Calculated properties

Within DFT (LDA), O4PbSi (space group I4_1md) (remark: doubtful: it includes the strain energy of another functional's geometry) is found to have an energy relative to the composition-weighted average of PbO2 and SiO2 in their P42/mnm forms of 191.1 meV/atom.